[r2SCAN] KH2C10O8S4 [P-1]: position of the reflectivity dip = 480 nm, reflectivity at the bottom of the spectral dip = 9 %
[r2SCAN] LaMg2NiSr [P4/mmm]: position of the reflectivity dip = 500 nm, reflectivity at the bottom of the spectral dip = 48 %
[r2SCAN] Tm4B3C4 [P-1]: position of the reflectivity dip = 460 nm, reflectivity at the bottom of the spectral dip = 28 %
[r2SCAN] AlIrSi2Sr [I-4m2]: position of the reflectivity dip = 740 nm, reflectivity at the bottom of the spectral dip = 45 %
[r2SCAN] Ge2IrMg3Sc3 [P-62m]: position of the reflectivity dip = 600 nm, reflectivity at the bottom of the spectral dip = 39 %
[r2SCAN] Ag3Pd2Sr [P6/mmm]: position of the reflectivity dip = 420 nm, reflectivity at the bottom of the spectral dip = 38 %
[r2SCAN] CuRh2Sc4Zn [R-3m]: position of the reflectivity dip = 430 nm, reflectivity at the bottom of the spectral dip = 34 %
[r2SCAN] MgRh6Sc5 [Immm]: position of the reflectivity dip = 410 nm, reflectivity at the bottom of the spectral dip = 30 %
[r2SCAN] Zr2Se3 [P-31c]: position of the reflectivity dip = 580 nm, reflectivity at the bottom of the spectral dip = 22 %
[r2SCAN] Pb7Tl2 [P-31m]: position of the reflectivity dip = 640 nm, reflectivity at the bottom of the spectral dip = 69 %
[r2SCAN] Al5Ta [P6322]: position of the reflectivity dip = 600 nm, reflectivity at the bottom of the spectral dip = 54 %
[r2SCAN] NiRhSnTi [I-4m2]: position of the reflectivity dip = 660 nm, reflectivity at the bottom of the spectral dip = 50 %
[r2SCAN] Ag5PtZn6 [Immm]: position of the reflectivity dip = 470 nm, reflectivity at the bottom of the spectral dip = 43 %
[r²SCAN+rVV10] BaCuSb [P-6m2]: position of the reflectivity dip = 430 nm, reflectivity at the bottom of the spectral dip = 33 %
[r²SCAN+rVV10] InSb2Se [P21/m]: position of the reflectivity dip = 610 nm, reflectivity at the bottom of the spectral dip = 53 %
[r2SCAN] Ca2LaAg2Al7 [R-3m]: position of the reflectivity dip = 440 nm, reflectivity at the bottom of the spectral dip = 55 %
[r2SCAN] Ba2Ga5In3 [P-4m2]: position of the reflectivity dip = 620 nm, reflectivity at the bottom of the spectral dip = 58 %
[r2SCAN] Au3CaIn3 [Pmmn]: position of the reflectivity dip = 530 nm, reflectivity at the bottom of the spectral dip = 59 %
[r2SCAN] N3NbP [Amm2]: position of the reflectivity dip = 430 nm, reflectivity at the bottom of the spectral dip = 19 %
[r2SCAN] ScNiCuGa [F-43m]: position of the reflectivity dip = 400 nm, reflectivity at the bottom of the spectral dip = 34 %
[r2SCAN] InNi2Sr [R3m]: position of the reflectivity dip = 510 nm, reflectivity at the bottom of the spectral dip = 47 %
[r²SCAN+rVV10] Ca2HfSb4Sc [P2/m]: position of the reflectivity dip = 440 nm, reflectivity at the bottom of the spectral dip = 29 %
[r2SCAN] In3Ir2La2 [C2/m]: position of the reflectivity dip = 600 nm, reflectivity at the bottom of the spectral dip = 47 %
[r2SCAN] La2MgZn3Ge4 [P-4m2]: position of the reflectivity dip = 720 nm, reflectivity at the bottom of the spectral dip = 53 %
[r2SCAN] Ag5S [Cmmm]: position of the reflectivity dip = 740 nm, reflectivity at the bottom of the spectral dip = 48 %
[r²SCAN+rVV10] AlLa3O [Pm-3m]: position of the reflectivity dip = 540 nm, reflectivity at the bottom of the spectral dip = 59 %
[r²SCAN+rVV10] Na2Sn3Te6 [C2/m]: position of the reflectivity dip = 440 nm, reflectivity at the bottom of the spectral dip = 32 %
[r2SCAN] RhScSn4 [I4/mcm]: position of the reflectivity dip = 400 nm, reflectivity at the bottom of the spectral dip = 50 %
[r2SCAN] Ca5GaZn4 [P4/mmm]: position of the reflectivity dip = 620 nm, reflectivity at the bottom of the spectral dip = 48 %
[r2SCAN] CRh3Sm [Pm-3m]: position of the reflectivity dip = 700 nm, reflectivity at the bottom of the spectral dip = 48 %
[r2SCAN] AsOSSc3 [P21/m]: position of the reflectivity dip = 460 nm, reflectivity at the bottom of the spectral dip = 24 %
[r2SCAN] As2BaPd2 [I4/mmm]: position of the reflectivity dip = 470 nm, reflectivity at the bottom of the spectral dip = 34 %